Formula	Symmetry	Theory	Remark	Magnetic moment [μB per formula unit]
KMoF4	P21/c	r2SCAN+U	the magnetic order is undecided	3.0
TiZr3Hf5	No. 189	r2SCAN	the magnetic order is undecided	0.25
TaNbCo4	P63mc	HSE06	another spin order may be lower	9.16
RhOsY2	No. 225	r2SCAN	-	0.00
Tl2MnF4	P4122	r2SCAN	another spin order may be lower	5.00
Sn8MnGe7F48	No. 69	r2SCAN0	the magnetic order is undecided	3.00
CuCdO2	No. 122	r2SCAN	another spin order may be lower	1.00
Zn2Pu	No. 227	HSE06	other calculations of this phase find no net moment	5.70
Au4Si5O12	No. 82	HSE06	-	0.00
Ni3Ag2	No. 166	AM05	-	0.00
NaTeO3	No. 146	r2SCAN+rVV10	-	0.00
Cr2FeB2	P4/mbm	r2SCAN	-	0.00
MnRbAs	No. 129	r2SCAN+rVV10	-	0.00
In2MgSe4	No. 12	r2SCAN+rVV10	-	0.00
Ti6O	P-31c	r2SCAN	-	0.00
LaFeS3	Pm-3m	PBEsol	another spin order may be lower	2.57